Within DFT (LDA), MgTiCu2 [P4/mmm] is found to have a magnetic moment of 0.00 μB/formula unit.